Task: estimate the DFT (PBE) result for Ta$_{3}$Nb$_{2}$VN$_{6}$ (space group P31m).
Answer: conventional cell volume 135.3 Å³ and number of formula units Z 1